First-principles data

Formula	Space group	Method	Result
Au3Ag4	Immm	r2SCAN	unit cell volume 243.1 Å³; number of formula units Z 2
In$_{2}$TiF$_{6}$	P-3m1, No. 164	PET-MAD-S 1.6 (machine-learned potential)	volume of the unit cell (Z = 1) 144.0 Å³
In$_{2}$GaNAs$_{2}$	Cm, No. 8	PET-OMat-S (machine-learned potential)	cell volume (Z = 2) 269.0 Å³
Rh21CoPt2	Immm	r2SCAN	unit-cell volume 660.7 Å³; number of atoms in the cell 48; volume per atom 13.76 Å³
MnNi2In3	P4/mmm	r2SCAN	volume of the unit cell 96.54 Å³; number of formula units Z 1
WAsS$_{5}$	C2/c, No. 15	HSE06	unit cell volume (28 atoms) 630.9 Å³
BaGaSnH	P3m1	PBEsol	volume of the conventional unit cell 92.60 Å³; number of formula units Z 1
Pb$_{2}$V$_{2}$O$_{5}$(SeO$_{3}$)$_{2}$	P-1, No. 2	vdW-DF-cx	unit cell volume (Z = 2) 471.6 Å³
Cd$_{5}$STe$_{4}$	R3m, No. 160	r2SCAN+rVV10	cell volume (hexagonal axes) 976.9 Å³; number of formula units Z 3
CrFe$_{4}$Rh	F-43m, No. 216	SevenNet-0 (machine-learned potential)	unit cell volume 274.8 Å³; number of atoms in the cell 24; volume per atom 11.45 Å³
Sc$_{3}$PdPt$_{2}$	P4/mmm, No. 123	r2SCAN	unit-cell volume 106.6 Å³; number of atoms in the cell 6
Li2PdGa	F-43m	r2SCAN	cell volume V (16 atoms) 221.0 Å³; volume per atom 13.81 Å³